{"compound": "Pb2SnSSe2", "space_group": "#164", "method": "PBEsol", "unit-cell volume [Å³]": 160.5, "number of formula units Z": 1}
{"compound": "RbSc3Te4", "space_group": "#194", "method": "r2SCAN+rVV10", "conventional cell volume (Z = 2) [Å³]": 467.5, "volume per atom [Å³]": 29.22}
{"compound": "SnSiO4", "space_group": "#7", "method": "MACE-MPA-0 (machine-learned potential)", "cell volume V [Å³]": 195.6, "number of formula units Z": 2, "volume per atom [Å³]": 16.30}
{"compound": "GeSi2", "space_group": "#156", "method": "PET-OMat-S (machine-learned potential)", "unit-cell volume [Å³]": 128.4, "number of atoms in the cell": 6}
{"compound": "Zr2Mo3Ir", "space_group": "R-3m", "method": "PBEsol", "volume of the unit cell (hexagonal axes, Z = 3) [Å³]": 312.9}
{"compound": "RbMn2CuAs2", "space_group": "#139", "method": "r2SCAN+rVV10", "volume of the unit cell (Z = 2) [Å³]": 277.6}
{"compound": "WZnAl2", "space_group": "I-4m2", "method": "LAK", "unit cell volume [Å³]": 118.1, "number of formula units Z": 2, "volume per atom [Å³]": 14.77}
{"compound": "HfTaCN", "space_group": "P3m1", "method": "MACE-MPA-0 (machine-learned potential)", "volume of the unit cell [Å³]": 95.09, "number of atoms in the cell": 8}
{"compound": "W3O6(P2O7)", "space_group": "#62", "method": "r2SCAN+rVV10", "cell volume (72 atoms) [Å³]": 978.5}
{"compound": "Rb3NbSeTe3", "space_group": "R3m", "method": "PET-OMat-S (machine-learned potential)", "unit cell volume (hexagonal axes) [Å³]": 1050, "number of atoms in the cell": 24, "volume per atom [Å³]": 43.76}
{"compound": "In2B4AsPSb4", "space_group": "#8", "method": "PET-OMAD-S (machine-learned potential)", "unit-cell volume [Å³]": 486.1, "number of formula units Z": 2}
{"compound": "Cs2Rb6Te3Se", "space_group": "#42", "method": "PBEsol", "conventional cell volume [Å³]": 2377, "number of formula units Z": 4, "volume per atom [Å³]": 49.52}